Calculated properties

crystal, symmetry, case, theory, result
HfSnSSe3, P3m1, -, PET-OMat-S+D3(BJ) (machine-learned potential), volume per atom 24 Å³ per atom
double perovskite LiLa2TaO6, -, -, r2SCAN, root-mean-square displacement of Li along one axis at 0 K 0.094 Å; root-mean-square displacement of La along one axis at 0 K 0.035 Å; root-mean-square displacement of Ta along one axis at 0 K 0.028 Å; root-mean-square displacement of O along one axis at 0 K 0.059 Å
Mg2SeTe, P4/mmm, "antimony at the tellurium position, 1 in 8", r2SCAN, theoretical widest band gap in the vicinity of the Fermi level 1.011 eV; theoretical E_LUMO − E_HOMO 0.000 eV
BeAg2GeTe3Se, P1, -1.5% biaxial strain in the (001) plane, mTASK, theoretical band-gap energy 1.1 eV
BaRhZnGa2, P4/mmm, -, r2SCAN, CIELAB lightness L* 74; CIELAB a* 0.00; yellowness (b*) -5; chroma in the CIE L*a*b* colour space 5
Rb3KZn2Sn2, Pm, -, PET-OMat-S (machine-learned potential), Debye characteristic temperature from elastic data 128.2 K
RuSn2, I4/mcm, -1.6% biaxial strain in the (100) plane, PBEsol, lowest ω_opt(Γ) (< 0 if imaginary) 61.91 cm^-1
Sc4AsSb2Bi, P2/m, -, r2SCAN, ΔH_f -1.1 eV atom⁻¹
GaSi5, Pmma, -, r2SCAN, ΔH_f 0.0 eV atom⁻¹
Cs2ThI5Cl, I4mm, -, r2SCAN+rVV10, electron eff. mass (ab plane) 1.1 m_0; electron mass parallel to the c-axis 9.7 m_0
V2CrFe, Fm-3m, "(211) face, no spin", PBEsol, γ_surf 3.5 J/m²
Cs2Se3(010) covered by LaCuO3(10-14), -, -, r2SCAN+rVV10, d_min (film–substrate) 2.03 Å; interfacial dipole 2.74 eV